Simulation summary

Task: estimate the DFT (r2SCAN) result for a dilute Re impurity in Hf₅N₈Sc₃ in No. 166.
Answer: solution energy of Re relative to its pure element 2.30 eV, Re solution enthalpy at saturation 2.32 eV and change in supercell volume due to one Re atom -4.2 Å3